Simulation summary

* orthorhombic MnCoSi (Pnma, #62): r2SCAN meta-GGA mean interband ε2 from 800 to 2500 nm 24